Compound & Symmetry & System & Functional & Remark & Result \\
\hline
artroeite (PbAl(OH)$_{2}$F$_{3}$) & - & at 300 K & r2SCAN+rVV10 & - & lattice thermal conductivity 2.7 W/(m K); isotopically pure lattice thermal conductivity 2.7 W/(m K); lattice thermal conductivity in 100 nm grains 2.0 W/(m K); lattice thermal diffusivity 1.1 mm²/s; isochoric heat capacity 2.55 MJ/(m³ K); heat capacity weighted anharmonic linewidth percent of frequency 3.6 \\
ordered Hg$_{0.2}$Cd$_{0.8}$Te & R3m & - & HSE06 & - & net moment 0.00 μB/atom \\
La$_{2}$CoIr$_{3}$Ge$_{4}$ & P$\bar{4}$m2 & - & r2SCAN & - & net moment 0.00 μB/atom \\
Ca$_{3}$FeN$_{3}$ & P6$_{3}$/m & (0001)-oriented surface & r2SCAN & - & work function 2.77 eV \\
B_Si at the SiO$_{2}$/Si(001) interface, interface model with a dimer & - & 1.69×10¹⁴ per cm² & HSE06 & an idealized interface; this method failed its lab check & segregation energy (from the interior of Si) -0.18 eV \\
Sc5Bi3N & P63/mcm & - & r2SCAN & metallic, and in good metals electrons carry most of the heat & bulk over shear modulus 1.88; longitudinal sound speed 4.03 km/s; transverse sound speed 2.25 km/s; mean sound speed 2.51 km/s; Debye temperature 269 K; minimum lattice thermal conductivity 0.62 W/(m K) \\
I6SnTlV & P312, no. 149 & - & r2SCAN+U+rVV10 & - & energy above hull 50 meV/atom; density 5.21 g/cm³; formation energy with spin-orbit coupling -0.544 eV/atom \\
film of tetragonal NiF$_{2}$(110) on tetragonal MgF$_{2}$(110) & - & - & r2SCAN+rVV10 & - & work of separation 1.81 J/m²; shortest distance across 1.97 Å; interface dipole 0.176 eV \\